First-principles data

| Formula | Space group | Functional | μ_0M (r2SCAN) [T] |
|---|---|---|---|
| Co2B | Fddd | DFT-r2SCAN | 1.24 |